Within PBEsol with the coupling to phonons, Nb4C3N (Pm-3m) is found to have a linear specific heat coefficient of 16.47 mJ/(mol K²).

Within PBEsol with the coupling to phonons, tetragonal Mo5Si3 (I4/mcm) is found to have a linear specific heat coefficient of 15.21 mJ/(mol K²).